Simulation summary

We ran PBEsol on TiCo2Ge [I4/mmm] and found that its conventional cell volume (Z = 2) is 95.82 Å³. We ran r2SCAN+U on NaMg3Ti7SiO16 [P1] and found that its conventional cell volume (Z = 1) is 310.5 Å³.